Crystal, Symmetry, System, Theory, Remark, Result
CaGa2Si2As2, R-3m, (01-15) surface, r²SCAN, -, surface energy 0.9 J/m2
HfCu2Cl6, C2/c, -, r2SCAN+rVV10, -, quadrupole coupling size (Hf) 710 MHz; highest NQR line (Hf) 151 MHz
Sc2CaO4, Cmcm, at 600 kelvin, r²SCAN, -, median free path (heat carriers) 8.5 nm; median speed (heat carriers) 4.2 km/s; median lifetime (heat carriers) 1.9 ps
tetragonal YSi2 (101)/Cu2ZnGeS4 (110) Schottky contact, -, -, r2SCAN+rVV10 with HSE06 band edges, this method failed a lab check: a barrier's change between two metals on one substrate, electron barrier 0.845 eV; hole barrier 0.816 eV
SnGa2MgAs4, I-42m, -, r2SCAN+rVV10, -, electron density of states mass 0.067 m_e; effective density of conduction states at 300 K 4.4e+17 per cm³; distance to the next conduction band 0.83 eV; hole mass 0.44 m_e; hole density of states mass 1.2 m_e; effective density of valence states at 300 K 3.2e+19 per cm³
Ba3Cr2MoO9, P63/mmc, at 300 K, r2SCAN+U, -, median free path (heat carriers) 65 nm; median speed (heat carriers) 3.2 km/s; median lifetime (heat carriers) 16 ps
Mn3K2O7, P-1, -, r2SCAN+U, -, mean Bader basin volume (K) 19.7 Å³; mean Bader basin volume (Mn) 6.8 Å³; mean Bader basin volume (O) 13.5 Å³
bulk 2H-MoS2, -, "H(i) diffusion, singly negative", r²SCAN, -, migration barrier (within the (0 0 1) plane) 0.29 eV; upper bound on the migration barrier (in all three dimensions) 1.19 eV
InS, I4/mmm, -, r²SCAN, -, electron density of states mass 0.85 m_e; effective density of conduction states at 300 K 1.9e+19 per cm³; distance to the next conduction band 3.77 eV; hole mass 0.29 m_e; hole density of states mass 0.75 m_e; effective density of valence states at 300 K 1.6e+19 per cm³
HgBaCsBr5, C2/c, -, r2SCAN+rVV10, -, nearest neighbours (Hg–Br) 2.63 Å; nearest neighbours (Ba–Br) 3.06 Å; nearest neighbours (Cs–Br) 3.45 Å
HfCu2SeS2, C2/m, electrons in the conduction band, r2SCAN+SOC, "The undoped crystal's own electrons and holes change the coefficient by 10 μV/K or more up to 10¹⁸ per cm³ at 900 K, and the second set's often at heavier doping and lower temperature too. Those values hang on the gap, and on giving electrons and holes the same relaxation time. r2SCAN usually makes a gap too narrow", Seebeck coefficient at 900 K (doping 1e+18 per cm³) -448 μV/K; Seebeck coefficient at 900 K (doping 1e+19 per cm³) -446 μV/K; Seebeck coefficient at 900 K (doping 1e+20 per cm³) -254 μV/K; Seebeck coefficient at 900 K (doping 1e+21 per cm³) -71 μV/K
cuprite Cu2O, -, point defect Cl(O), r²SCAN, -, metastable transition level above valence band (+1/0) 0.02 eV
orthorhombic In2Ba2O5, -, -, r²SCAN, -, electron mass (along a) 0.26 m_e; electron mass (along b) 0.30 m_e; electron mass (along c) 0.31 m_e
HfTl2Br2Cl4, C2/m, -, r2SCAN+rVV10, -, energy of formation -1.7 eV/atom
VNi2Zn, P4/mmm, -, HSE06, -, bulk modulus 188 GPa
MgBaSbF7, P21/c, -, r²SCAN, -, nearest neighbours (Mg–F) 1.92 Å; nearest neighbours (Sb–F) 2.06 Å; nearest neighbours (Ba–F) 2.59 Å